Compound; Space group; Method; Result
NiGe2; Fm-3m; r²SCAN; "cell volume 183.5 Å³; number of formula units Z 4; volume per atom 15.29 Å³"
Ba2SrGaO; P4/mmm; r²SCAN; "unit cell volume 151.8 Å³; number of formula units Z 1"
Na4AgF4Br; Cm; GGA-PBEsol; cell volume V (Z = 2) 320.8 Å³
Cu4TaO4; P1; r²SCAN; volume of the conventional unit cell (72 atoms) 879.8 Å³